compound; space group; method; result
Ba₂YO₃Br; P4/nmm; r2SCAN + spin-orbit coupling; "magnitude of the valence-band spin splitting 0.00 meV; spin-splitting coefficient α_VB 0.00 eV Å; conduction-electron spin splitting 0.00 meV; conduction-band spin-splitting coefficient α 0.00 eV Å"
Cd(NO3)(OH)·H2O; Pbca; r2SCAN + spin-orbit coupling; "magnitude of the valence-band spin splitting 0.00 meV; spin-splitting coefficient α_VB 0.00 eV Å; conduction-electron spin splitting 0.00 meV; conduction-band spin-splitting coefficient α 0.00 eV Å"
K2CaAs2O7; P21/c; r2SCAN + spin-orbit coupling; "magnitude of the valence-band spin splitting 0.00 meV; spin-splitting coefficient α_VB 0.00 eV Å; conduction-electron spin splitting 0.00 meV; conduction-band spin-splitting coefficient α 0.00 eV Å"
Cu3VTe3Se; R3m; r2SCAN + spin-orbit coupling; "magnitude of the valence-band spin splitting 9 meV; spin-splitting coefficient α_VB 0.29 eV Å; conduction-electron spin splitting 0.00 meV"
NaBaSbS₃; P2₁/c; r2SCAN + spin-orbit coupling; "magnitude of the valence-band spin splitting 0.00 meV; spin-splitting coefficient α_VB 0.00 eV Å; conduction-electron spin splitting 0.00 meV; conduction-band spin-splitting coefficient α 0.00 eV Å"
NaP₄N₇; Pmn2₁; r2SCAN + spin-orbit coupling; "magnitude of the valence-band spin splitting 0.00 meV; conduction-electron spin splitting 0.00 meV"
Na₂ThP₂ (sodium thorium phosphide); P3̄m1; r2SCAN + spin-orbit coupling; "magnitude of the valence-band spin splitting 0.00 meV; spin-splitting coefficient α_VB 0.00 eV Å; conduction-electron spin splitting 0.00 meV; conduction-band spin-splitting coefficient α 0.00 eV Å"
Cd₂GaSbO₆; R3; r2SCAN + spin-orbit coupling; "magnitude of the valence-band spin splitting 0.00 meV; conduction-electron spin splitting 0.00 meV"